r2SCAN meta-GGA predicts that K2MoO9P2 (C2/c) (300 K) has a median group velocity v_g of the heat carriers in the direction of maximum thermal conductivity of 1.7 km s⁻¹ and a median phonon lifetime (heat-carrying modes, κ_max direction) of 3.0 ps.
r2SCAN meta-GGA gives OsAlBaO6 (P312) a size of the Al NMR quadrupolar coupling C_Q of 0.951 MHz, a highest-frequency Al NQR line of 0.284 MHz, an EFG tensor eigenvalue V_zz for O of 6.90 ×10²¹ V/m², an asymmetry parameter of the electric field gradient at O of 0.80, a size of the O NMR quadrupolar coupling C_Q of 4.27 MHz and a highest-frequency O NQR line of 1.17 MHz.